Simulation summary

Experiment gives Pb4B2O10S (P21/c) a band gap of 4.03 eV (monoclinic). B3LYP gives monoclinic Pb4B2O10S (space group P21/c) (using the r²SCAN-relaxed structure) a calculated smallest direct gap of 4.83 eV.